Computed values

We ran r2SCAN+rVV10 on monoclinic Al3AsSe3 (space group Cm, #8) (at 600 K) and found that its median speed (heat carriers along the worst direction) is 1.6 km/s and its median lifetime (heat carriers along the worst direction) is 20 ps.
We ran r2SCAN on Ba2Ca2Cu3HgO8 (space group P4/mmm) (at 600 K) and found that its median speed (heat carriers along the worst direction) is 1.4 km/s and its median lifetime (heat carriers along the worst direction) is 15 ps.
We ran r2SCAN on monoclinic lithium triniobate (space group Cm, #8) (at 300 K) and found that its median speed (heat carriers along the worst direction) is 2.1 km/s and its median lifetime (heat carriers along the worst direction) is 6.7 ps.
We ran r2SCAN on BaCu2V2O8 (space group I-42d) (at 300 K) and found that its median speed (heat carriers along the worst direction) is 1.7 km/s and its median lifetime (heat carriers along the worst direction) is 10 ps.
When Fr2Ti2O5 (space group C2/m) (at 300 K) is calculated with r2SCAN+U, the median speed (heat carriers along the worst direction) is 1.3 km/s and the median lifetime (heat carriers along the worst direction) is 14 ps.
When VWSe2S2 (space group P-6m2) (at 600 K) is calculated with r2SCAN+rVV10, the median speed (heat carriers along the best direction) is 2.4 km/s and the median lifetime (heat carriers along the best direction) is 23 ps.
We ran r2SCAN on tetragonal Ba2YCu3O6 (space group P4/mmm) (at 300 K) and found that its median speed (heat carriers along the worst direction) is 1.9 km/s and its median lifetime (heat carriers along the worst direction) is 23 ps.
We ran r2SCAN+rVV10 on CmHBr2 (space group P63/mmc) (at 300 K) and found that its median speed (heat carriers along the best direction) is 1.8 km/s and its median lifetime (heat carriers along the best direction) is 18 ps.
When trigonal Ag2GeTeO6 (space group P-31c, #163) (at 300 K) is calculated with r2SCAN, the median speed (heat carriers along the best direction) is 1.9 km/s and the median lifetime (heat carriers along the best direction) is 1.4 ps.
We ran r2SCAN+rVV10 on triclinic copper nitrate (space group P-1, #2) (at 300 K) and found that its median speed (heat carriers along the worst direction) is 1.4 km/s and its median lifetime (heat carriers along the worst direction) is 5.8 ps.
When monoclinic CaN (space group C2/m, #12) (at 600 K) is calculated with r2SCAN, the median speed (heat carriers along the best direction) is 2.8 km/s and the median lifetime (heat carriers along the best direction) is 1.6 ps.
When HfGeS4 (space group Cmc21) (at 300 K) is calculated with r2SCAN+rVV10, the median speed (heat carriers along the best direction) is 2.2 km/s and the median lifetime (heat carriers along the best direction) is 19 ps.
When Cs2CoFeS4 (space group Fddd) (at 300 K) is calculated with r2SCAN+rVV10 (remark: These force constants put the top of the spectrum at 387 cm⁻¹, where frozen waves give 444, so the fit is doubtful), the median speed (heat carriers along the best direction) is 1.9 km/s and the median lifetime (heat carriers along the best direction) is 2.1 ps.
We ran r2SCAN+rVV10 on trigonal Tl2SnAs2S6 (space group P-3, #147) (at 300 K) and found that its median speed (heat carriers along the worst direction) is 1.3 km/s and its median lifetime (heat carriers along the worst direction) is 11 ps.
We ran r2SCAN+U on hexagonal lithium manganese borate (at 300 K) and found that its median speed (heat carriers along the worst direction) is 3.3 km/s and its median lifetime (heat carriers along the worst direction) is 16 ps.
When hexagonal W3MoTe2Se6 (space group P-6m2, #187) (at 600 K) is calculated with r2SCAN+rVV10, the median speed (heat carriers along the worst direction) is 1.3 km/s and the median lifetime (heat carriers along the worst direction) is 84 ps.
When trigonal K2Al2Sb2O7 (space group P-3m1, #164) (at 300 K) is calculated with r2SCAN, the median speed (heat carriers along the best direction) is 2.8 km/s.
When YSGG garnet (at 600 K) is calculated with r2SCAN, the median speed (heat carriers) is 3.7 km/s.
When trigonal MnAs2O6 (space group P-31m, #162) (at 600 K) is calculated with r2SCAN+U, the median speed (heat carriers along the worst direction) is 2.1 km/s and the median lifetime (heat carriers along the worst direction) is 5.1 ps.
When ottemannite tin sesquisulfide (at 300 K) is calculated with r2SCAN+rVV10, the median speed (heat carriers along the best direction) is 1.7 km/s and the median lifetime (heat carriers along the best direction) is 6.8 ps.
We ran r2SCAN on monoclinic potassium dithioferrate (space group C2/c, #15) (at 300 K) and found that its median speed (heat carriers along the best direction) is 2.4 km/s and its median lifetime (heat carriers along the best direction) is 1.5 ps.
We ran r2SCAN+rVV10 on monoclinic CrTeS4 (space group P2/m, #10) (at 300 K) and found that its median speed (heat carriers along the best direction) is 2.7 km/s and its median lifetime (heat carriers along the best direction) is 14 ps.
We ran r2SCAN on monoclinic MgMnMo2N4 (space group P2/c, #13) (at 600 K) and found that its median speed (heat carriers along the worst direction) is 3.4 km/s and its median lifetime (heat carriers along the worst direction) is 3.2 ps.
When orthorhombic BaTiOF4 (space group Pbcm, #57) (at 300 K) is calculated with r2SCAN, the median speed (heat carriers along the best direction) is 1.9 km/s and the median lifetime (heat carriers along the best direction) is 1.0 ps.
When stibivanite (VSb2O5) (space group C2/c, #15) (at 300 K) is calculated with r2SCAN+U, the median speed (heat carriers along the best direction) is 1.9 km/s and the median lifetime (heat carriers along the best direction) is 7.3 ps.
We ran r2SCAN+U on triclinic AgCr(PO4)2 (space group P-1, #2) (at 300 K) and found that its median speed (heat carriers along the best direction) is 2.5 km/s and its median lifetime (heat carriers along the best direction) is 10 ps.
We ran r2SCAN on rhombohedral HgGa4As4S (space group R3m, #160) (at 600 K) and found that its median speed (heat carriers along the worst direction) is 1.3 km/s and its median lifetime (heat carriers along the worst direction) is 6.9 ps.
We ran r2SCAN on hexagonal KNbS2 (space group P63/mmc, #194) (at 600 K) and found that its median speed (heat carriers along the worst direction) is 1.9 km/s and its median lifetime (heat carriers along the worst direction) is 6.7 ps.
When monoclinic chromium triiodide (at 600 K) is calculated with r2SCAN+U+rVV10, the median speed (heat carriers along the best direction) is 1.2 km/s and the median lifetime (heat carriers along the best direction) is 7.5 ps.
When monoclinic V3WSe8 (space group Cm, #8) (at 300 K) is calculated with r2SCAN+rVV10, the median speed (heat carriers along the best direction) is 2.2 km/s and the median lifetime (heat carriers along the best direction) is 28 ps.